1. orthorhombic CaBa3Ge2 (Ibam): r²SCAN + spin-orbit coupling (remark: The undoped crystal's own electrons and holes change the coefficient by 10 μV/K or more up to 10¹⁸ per cm³ at 300 K, up to 10¹⁹ at 600 K and up to 10²⁰ at 900 K, and the second set's often at heavier doping and lower temperature too. Those values, of which some even have their sign reversed, hang on the gap, and on giving electrons and holes the same relaxation time. r2SCAN usually makes a gap too narrow. HSE06 gives these bands a gap of 0.33 eV) σaa/τ at zero doping and T = 300 K 0.064 ×10¹⁸ per Ω m s, σaa/τ at zero doping and T = 600 K 0.86 ×10¹⁸ per Ω m s, σaa/τ at zero doping and T = 900 K 2.6 ×10¹⁸ per Ω m s, relaxation-time-normalized electrical conductivity of the undoped crystal parallel to the b axis at room temperature 0.011 ×10¹⁸ per Ω m s, relaxation-time-normalized electrical conductivity of the undoped crystal parallel to the b axis at 600 K 0.16 ×10¹⁸ per Ω m s, relaxation-time-normalized electrical conductivity of the undoped crystal parallel to the b axis at 900 K 0.50 ×10¹⁸ per Ω m s
2. NaLi5Cl6 (C2/m): r2SCAN principal EFG component Vzz at the Na site 0.082 ×10²¹ V/m², sodium electric field gradient (EFG) asymmetry parameter 0.71, magnitude of e²qQ/h at the Na site 0.206 MHz, Na NQR frequency ν_NQR (highest line) 0.111 MHz
3. rhombohedral Tl4Y3Li (R-3m): r2SCAN ε′(633 nm) -6.5, imaginary part of the dielectric function at 633 nm 23
4. monoclinic RuGdCa2O6 (Pc), 155Gd nuclear gamma resonance (NGR) spectrum: r2SCAN Gd IS (vs. SmPd3 source) 0.53 mm/s, quadrupole coupling eQV_zz at the Gd site -8.07 mm/s, principal EFG component Vzz at the Gd site -18.3 ×10²¹ V/m², gadolinium electric field gradient (EFG) asymmetry parameter 0.80
5. orthorhombic Al2RhHf (Cmcm): r2SCAN DOS(EF) 0.46 per eV per atom
6. monoclinic C16H13BrO2 (Cc): r²SCAN+rVV10 principal EFG component Vzz at the Br site 77.1 ×10²¹ V/m², bromine electric field gradient (EFG) asymmetry parameter 0.18, magnitude of e²qQ/h at the Br site 575 MHz, Br NQR frequency ν_NQR (highest line) 289 MHz
7. Zr6MnGa2 (P-62m): r2SCAN closest Zr–Mn contact distance 2.63 Å, closest Zr–Ga contact distance 2.94 Å
8. monoclinic VMg5O6 (P2/m): r²SCAN+U modulus of elasticity in shear 130 GPa, elastic modulus 310 GPa
9. orthorhombic GaPrCsPS2(010) slab (Cmcm): r²SCAN+rVV10 surface energy per unit area 0.3 J/m²
10. trigonal InSiTe3 (P-31m), hole transport: r²SCAN + spin-orbit coupling (remark: The undoped crystal's own electrons and holes change the coefficient by 10 μV/K or more up to 10¹⁸ per cm³ at 600 K and up to 10¹⁹ at 900 K, and the second set's often at heavier doping and lower temperature too. Those values, of which some even have their sign reversed, hang on the gap, and on giving electrons and holes the same relaxation time. r2SCAN usually makes a gap too narrow. HSE06 gives these bands a gap of 0.81 eV) S (900 K, doping 1e+18 cm⁻³) -73 uV/K, S (900 K, doping 1e+19 cm⁻³) 306 uV/K, S (900 K, doping 1e+20 cm⁻³) 300 uV/K, S (900 K, doping 1e+21 cm⁻³) 144 uV/K
11. ScCoNiGa (F-43m): r2SCAN ε′(633 nm) 3.4, imaginary part of the dielectric function at 633 nm 17
12. Y2Zn2InAl (Cm): r2SCAN principal EFG component Vzz at the In site 10.8 ×10²¹ V/m², indium electric field gradient (EFG) asymmetry parameter 0.17, magnitude of e²qQ/h at the In site 201 MHz, In NQR frequency ν_NQR (highest line) 33.5 MHz, principal EFG component Vzz at the Al site 2.45 ×10²¹ V/m², aluminum electric field gradient (EFG) asymmetry parameter 0.02
13. tetragonal Mn5WNb4 (P4/mmm): r2SCAN modulus of elasticity in shear 110 GPa, elastic modulus 288 GPa, negative ratio of transverse to axial strain 0.31, ρ_calc 9.85 g/cm^3, incompressibility K 246 GPa, AU 0.50
14. monoclinic Cd2Pb2SSe3 (Cm), under 4.5 GPa: BEEF-vdW (remark: doubtful) electron effective mass m* 0.21 m_0
15. rhombohedral TiGa2MgO6 (R3): r2SCAN (remark: without LO-TO splitting) highest optical phonon frequency at Γ 703 cm-1
16. triclinic GeVTe3 (P-1): r²SCAN+rVV10 C44 11.5 GPa, C55 11.4 GPa, C66 26.7 GPa, C14 0.7 GPa, C15 4.8 GPa, C16 7.7 GPa